DFT results

- Cu2PSe3 (Imm2): DFT (r2SCAN) Drude plasma energy ħΩ_p 2.87 eV, Fermi velocity v_F (rms) 4.75 ×10⁵ m/s, electrical resistivity times electron MFP 42.1 ×10⁻¹⁶ Ω m², min. plasma freq. 0.91 eV, plasma frequency along the direction where it is highest 4.80 eV, ρ_0λ along the best axis 18.2 ×10⁻¹⁶ Ω m²
- Bi4SOSe2Cl4 (Cm), +4.5% uniaxial strain along [001]: r2SCAN+D3(BJ) lowest optical phonon frequency at Γ (imaginary shown as negative) -30.22 cm^-1